Computed values

r2SCAN+rVV10 predicts that rhombohedral PbSnTe2 in R3m has a mean linear thermal expansion (100 K) of 11.0 ppm/K, a mean linear thermal expansion (200 K) of 11.6 ppm/K, a mean linear thermal expansion (300 K) of 11.7 ppm/K, a mean linear thermal expansion (400 K) of 11.7 ppm/K, a mean linear thermal expansion (500 K) of 11.7 ppm/K and a mean linear thermal expansion (700 K) of 11.7 ppm/K.
r²SCAN gives cubic ZrC a mean linear thermal expansion (1000 K) of 7.3 ppm/K and a mean linear thermal expansion (1300 K) of 7.4 ppm/K.
r2SCAN+rVV10 predicts that chalcopyrite AgAlTe2 has a mean linear thermal expansion (100 K) of 3.5 ppm/K, a mean linear thermal expansion (200 K) of 5.9 ppm/K, a mean linear thermal expansion (300 K) of 6.6 ppm/K, a mean linear thermal expansion (400 K) of 6.9 ppm/K, a mean linear thermal expansion (500 K) of 7.1 ppm/K and a mean linear thermal expansion (700 K) of 7.2 ppm/K.
r²SCAN gives Sr2Zr7O16 in R-3 a mean linear thermal expansion (100 K) of 3.2 ppm/K, a mean linear thermal expansion (200 K) of 6.0 ppm/K, a mean linear thermal expansion (300 K) of 7.4 ppm/K, a mean linear thermal expansion (400 K) of 8.1 ppm/K, a mean linear thermal expansion (500 K) of 8.5 ppm/K and a mean linear thermal expansion (700 K) of 8.9 ppm/K.
r²SCAN gives Zn2Ti3O8 in P4332 a mean linear thermal expansion (1300 K) of 7.9 ppm/K.